crystal	symmetry	method	result
K3GdBr6	C2	r²SCAN+rVV10	energy above hull 60 meV/atom; cohesive energy 3.61 eV/atom; density 3.24 g/cm³
Cs2TlSbBr6	P21/c, monoclinic	r²SCAN+rVV10	energy above hull 25 meV/atom; cohesive energy 2.88 eV/atom; density 4.56 g/cm³; formation energy with spin-orbit coupling -1.295 eV/atom
RbTl2CuCl5	I422, tetragonal	r²SCAN+U+rVV10	energy above hull 18 meV/atom; density 4.93 g/cm³; formation energy with spin-orbit coupling -1.227 eV/atom
C16H16N2O5S	P-1, triclinic	r²SCAN+rVV10	energy above hull 214 meV/atom; cohesive energy 4.96 eV/atom; density 1.55 g/cm³